First-principles data

Mg2Cd2ZnS5 (space group P1) (P1 order with 55% unlike pairs) was studied in sX-LDA (remark: doubtful: it includes the strain energy of another functional's geometry), where its energy relative to the Cm order equals -0.761 meV/atom.